First-principles data

Within r²SCAN+U, trigonal Cu2GaAlO4 (copper gallium aluminum oxide) [P-3m1] is found to have a D_calc of 5.73 g/cm3 and an energy relative to competing phases of 9 meV/atom. trigonal Rb3Mn2PdCl9 (rubidium manganese palladium chloride) [P-3m1] was studied in r²SCAN+U+rVV10, where its total magnetic moment per atom equals 0.00 μB per atom. Within r²SCAN+SOC, tetragonal MgMn2FeC (magnesium manganese iron carbide) [P4/mmm] is found to have an anisotropy constant K of 0.39 MJ/m³ and a magnetic anisotropy ΔE of 0.051 meV per magnetic atom. F vacancy in Rb2Bi2(SeO3)3F2 [Cm] was studied in r²SCAN with HSE06 band edges (remark: further charges may be stable), where its E(+/-) - E_VBM equals 2.88 eV and its E_CBM - E(+/-) equals 1.65 eV. rhombohedral intermetallic Na2Li2CaBi2 [R-3m] was studied in optB88-vdW, where its mh* (harmonic average over directions) equals 0.144 m₀. tetragonal CaPbGeCl6 [P42nm] was studied in r²SCAN+rVV10, where its hull distance equals 71 meV/atom, its atomisation energy per atom equals 3.59 eV/atom, its D_calc equals 3.40 g/cm3 and its formation energy per atom including spin-orbit coupling equals -1.638 eV/atom. Within r²SCAN+rVV10, rhombohedral Sn2AsTe [R-3m] is found to have a real part of the relative permittivity at 633 nm of -26 and an imaginary part of the dielectric function at 633 nm of 39. NbAuLi [Cmme] was studied in r2SCAN (remark: without LO-TO splitting), where its highest-frequency Γ mode without LO–TO splitting equals 350 cm^-1. The (21-30) face of hexagonal Na3Ca3InP4 (sodium calcium indium phosphide) [P63mc] (Na (out of NaCa) termination above Ca, Na (out of NaInP), P, P, NaCa, P, InP (out of NaInP), Ca (out of NaCa) and NaCa) was studied in r2SCAN, where its Δz of surface Na (positive away from the slab center) equals -0.14 angstrom. Within PBEsol, B2 CoGa [Pm-3m] (-1% uniaxial deformation along [001]) is found to have an E_strained − E_unstrained of 0.511 meV/atom and a uniaxial tensile stress (negative in compression) of -1.310 GPa. AgAu2InSb2 [P-4m2] was studied in HSE06, where its calculated VBM–CBM gap equals 0.00 eV. AlSb(110) on BP(110) was studied in r²SCAN+rVV10 with HSE06 band edges, where its valence band lineup (film measured from the substrate) equals 0.17 eV and its conduction band lineup (film measured from the substrate) equals -0.22 eV.